Computed values

When BaPdIn2Si (I4mm) is calculated with r2SCAN, the cell volume V (10 atoms) is 244.4 Å³ and the volume per atom is 24.44 Å³. When BaAgCuGeS4 (C2, monoclinic) is calculated with r2SCAN, the cell volume V (Z = 2) is 369.8 Å³.